First-principles data

1. Mo9Nb2Ti (space group Immm, orthorhombic): DFT (PBEsol) unit cell volume 374.8 Å³, number of atoms in the cell 24, volume per atom 15.62 Å³
2. chalcopyrite ZnSiAs2: DFT (PBEsol) unit cell volume 341.9 Å³, number of atoms in the cell 16, volume per atom 21.37 Å³
3. NbTiN2 (space group I41/amd, tetragonal): DFT (r2SCAN) volume of the conventional unit cell 162.2 Å³, number of formula units Z 4
4. PtPd4 (space group I4/m, tetragonal): DFT (r2SCAN) volume of the unit cell 150.2 Å³, number of formula units Z 2, volume per atom 15.02 Å³
5. ordered Cd0.25Zn0.75Se (space group P-4m2, tetragonal): DFT (r2SCAN) conventional cell volume (8 atoms) 193.2 Å³
6. InB3Sb4 (space group Cm, monoclinic): OFR2 cell volume (Z = 2) 347.1 Å³
7. SnSe (space group P63mc, hexagonal): rev-vdW-DF2 volume of the unit cell 233.4 Å³, number of atoms in the cell 8
8. Al2GaP2N (space group Imm2, orthorhombic): DFT (r2SCAN) cell volume 201.1 Å³, number of formula units Z 2
9. Se2S (space group C2): revPBE+D3(BJ) unit cell volume (6 atoms) 135.1 Å³, volume per atom 22.51 Å³
10. InCuSe2 (space group P-4m2, tetragonal): DFT-LDA cell volume 93.14 Å³, number of formula units Z 1
11. Gd12BiTa3O28 (space group C2/m): DFT (r2SCAN) cell volume V (88 atoms) 1211 Å³
12. SnSe2 (space group P21, monoclinic): HISS volume of the unit cell (Z = 4) 404.3 Å³
13. Sc3In2N5 (space group I4/mmm): PET-OMAD-S (machine-learned potential) unit cell volume 235.0 Å³, number of atoms in the cell 20
14. Rh4LaCaGe4 (space group P4/mmm, tetragonal): hybrid DFT (HSE06) cell volume (Z = 1) 181.2 Å³, volume per atom 18.12 Å³
15. Al3HgZn2Sc6 (space group Cmmm, orthorhombic): hybrid DFT (HSE06) unit cell volume 468.9 Å³, number of atoms in the cell 24, volume per atom 19.54 Å³
16. CuPt-ordered In2PAs (space group R3m): DFT-LDA volume of the conventional unit cell (hexagonal axes, 12 atoms) 317.7 Å³, volume per atom 26.47 Å³
17. ordered Ge2.5Si0.5N4 (space group I-4, tetragonal): rev-vdW-DF2 cell volume (28 atoms) 318.0 Å³
18. MnZnTe2 (space group Pmmm, orthorhombic): DFT (PBEsol) unit cell volume (4 atoms) 89.77 Å³
19. Al2Ta3C (space group P4132, cubic): DFT (r2SCAN) conventional cell volume 351.6 Å³, number of atoms in the cell 24
20. Cs2NaRhF6 (space group Fm-3m): DFT (r2SCAN) volume of the unit cell 662.2 Å³, number of formula units Z 4
21. Ru2NbSn (space group I4/mmm): DFT (r2SCAN) volume of the unit cell (8 atoms) 128.2 Å³
22. Sn3SiO5 (space group C2, monoclinic): r2SCAN+rVV10 cell volume (144 atoms) 2258 Å³, volume per atom 15.68 Å³
23. PbCd2Se3 (space group Imm2): DFT (r2SCAN) conventional cell volume (Z = 2) 385.8 Å³
24. AlSc2N3 (space group P3m1, trigonal): AM05 unit cell volume (Z = 1) 78.00 Å³, volume per atom 13.00 Å³
25. Pt2Os (space group P-3m1, trigonal): hybrid DFT (HSE06) conventional cell volume (Z = 1) 43.92 Å³, volume per atom 14.64 Å³
26. ScCsO2 (space group R3m, rhombohedral): DFT (PBEsol) cell volume (hexagonal axes, Z = 3) 189.0 Å³
27. LiHfO5P (space group C2/c, monoclinic): DFT (r2SCAN) unit-cell volume 396.8 Å³, number of atoms in the cell 32
28. Zn3PbS4 (space group P-43m, cubic): HISS+SOC volume of the unit cell 183.7 Å³, number of formula units Z 1
29. GdAgZnP2 (space group P3m1): DFT (r2SCAN) unit cell volume (5 atoms) 97.80 Å³
30. ErRh2Ge2 (space group I4/mmm): DFT (PBE) unit-cell volume (10 atoms) 175.6 Å³
31. huntite-type GdAl3B4O12: DFT (r2SCAN) unit cell volume (hexagonal axes) 544.2 Å³, number of formula units Z 3
32. Mo3Nb2Ti (space group Cmmm, orthorhombic): DFT (PBEsol) cell volume V 191.6 Å³, number of atoms in the cell 12, volume per atom 15.97 Å³